Calculated properties

Formula & Space group & Theory & Result \\
\hline
AgGa$_{2}$Al$_{9}$ & P4/mmm, No. 123 & DFT (r2SCAN) & average QTAIM atomic volume of Ag 21.0 Å3; average QTAIM atomic volume of Ga 19.1 Å3; average QTAIM atomic volume of Al 15.7 Å3 \\
Sc3AuC & Pm-3m & DFT (r2SCAN) & average QTAIM atomic volume of Sc 11.3 Å3; average QTAIM atomic volume of Au 38.4 Å3; average QTAIM atomic volume of C 17.0 Å3 \\